{"compound": "Ba3FeRu2O9", "space_group": "P63/mmc", "method": "r2SCAN", "unit cell volume [Å³]": 403.2, "number of formula units Z": 2}
{"compound": "monoclinic Li3TiCl6", "space_group": "C2/m", "method": "r²SCAN+U+rVV10", "unit cell volume [Å³]": 394.0, "number of formula units Z": 2}
{"compound": "scheelite-type lutetium vanadate", "method": "WC", "unit cell volume [Å³]": 268.7, "number of formula units Z": 4}
{"compound": "monoclinic LuPS", "space_group": "P21/m", "method": "r2SCAN", "unit cell volume [Å³]": 224.8, "number of formula units Z": 4}